Calculated properties

Within DFT (r2SCAN), Nb4RhPt3 (P4/mmm) is found to have a 4d orbital population per Nb atom (occupied states) of 4.2, an occupied Nb 4d band center relative to the Fermi level of -2.51 eV, a 4d orbital population per Rh atom (occupied states) of 8.2, an occupied Rh 4d band center relative to the Fermi level of -3.00 eV, a 5d orbital population per Pt atom (occupied states) of 8.8 and an occupied Pt 5d band center relative to the Fermi level of -4.17 eV.

AmS2I2 (P-1) was studied in r2SCAN+rVV10, where its 6d orbital population per Am atom (occupied states) equals 2.1, its 5f orbital population per Am atom (occupied states) equals 6.4, its centroid of the occupied Am 5f PDOS (E_VBM = 0) equals -0.94 eV, its 3p orbital population per S atom (occupied states) equals 4.1, its centroid of the occupied S 3p PDOS (E_VBM = 0) equals -3.19 eV and its 5p orbital population per I atom (occupied states) equals 5.1.

Within DFT (r2SCAN), B₄Cr₃W₃ (Amm2) is found to have a 5d orbital population per W atom (occupied states) of 4.9, an occupied W 5d band center relative to the Fermi level of -4.16 eV, a 3d orbital population per Cr atom (occupied states) of 5.1, an occupied Cr 3d band center relative to the Fermi level of -2.60 eV, a 2p orbital population per B atom (occupied states) of 2.6 and an occupied B 2p band center relative to the Fermi level of -4.98 eV.

C₂₂H₁₄Br₂N₂ (Pnc2) was studied in r2SCAN+rVV10, where its 2p orbital population per C atom (occupied states) equals 2.8, its centroid of the occupied C 2p PDOS (E_VBM = 0) equals -4.56 eV, its 1s orbital population per H atom (occupied states) equals 0.7, its centroid of the occupied H 1s PDOS (E_VBM = 0) equals -5.40 eV, its 2p orbital population per N atom (occupied states) equals 3.5 and its centroid of the occupied N 2p PDOS (E_VBM = 0) equals -3.33 eV.

Cs2KFe(CN)6 (P21/c) was studied in DFT (r2SCAN), where its 2p orbital population per C atom (occupied states) equals 2.5, its centroid of the occupied C 2p PDOS (E_VBM = 0) equals -3.38 eV, its 2p orbital population per N atom (occupied states) equals 3.7 and its centroid of the occupied N 2p PDOS (E_VBM = 0) equals -2.71 eV.

Within DFT (r2SCAN), Au₄YZn₂Zr (P4/mmm) is found to have a 4d orbital population per Y atom (occupied states) of 2.5, an occupied Y 4d band center relative to the Fermi level of -2.92 eV, a 4d orbital population per Zr atom (occupied states) of 3.4, an occupied Zr 4d band center relative to the Fermi level of -2.78 eV, a 5d orbital population per Au atom (occupied states) of 9.6 and an occupied Au 5d band center relative to the Fermi level of -5.03 eV.

Within r2SCAN+rVV10, C6H6CuN5 (Pmmn) is found to have a 1s orbital population per H atom (occupied states) of 0.6 and a centroid of the occupied H 1s PDOS (E_VBM = 0) of -6.71 eV.

Rb2KHg2F7 (I4/mmm) was studied in DFT (r2SCAN), where its 2p orbital population per F atom (occupied states) equals 5.8 and its centroid of the occupied F 2p PDOS (E_VBM = 0) equals -2.74 eV.